{"formula": "hexagonal vanadium diboride", "xc": "DFT-PBE", "unit cell volume [Å³]": 23.50, "number of atoms in the cell": 3}
{"formula": "tetragonal LiTiPtGa", "sg": "P4/nmm", "xc": "DFT (r2SCAN)", "unit cell volume [Å³]": 120.0, "number of formula units Z": 2}
{"formula": "BaNiGe", "sg": "Pnma", "xc": "r2SCAN+rVV10", "unit cell volume (12 atoms) [Å³]": 296.6}
{"formula": "Sr4PbS5", "sg": "I4/m", "xc": "DFT (r2SCAN)", "unit cell volume [Å³]": 549.3, "number of atoms in the cell": 20}